Computed values

r²SCAN+rVV10 run on BL NiTeSe finished: normal stiffness = 125 GPa/nm, shear stiffness = 24.8 GPa/nm, gap between the layers' outermost nuclei = 2.58 Å
r²SCAN+rVV10 run on BL AlSe finished: normal stiffness = 39.6 GPa/nm, shear stiffness = 10.2 GPa/nm, gap between the layers' outermost nuclei = 3.367 Å